r2SCAN+rVV10 with HSE06 band edges gives a selenium antisite on the zinc site in ordered Mg$_{0.5}$Zn$_{0.5}$Se in Pmc2$_1$, No. 26 (remark: further charges may be stable) a no. of unpaired electrons for defect charge +2 of 0.00, a no. of unpaired electrons for defect charge +1 of 1, a no. of unpaired electrons for defect charge 0 of 0.00 and a no. of unpaired electrons for defect charge -2 of 0.00.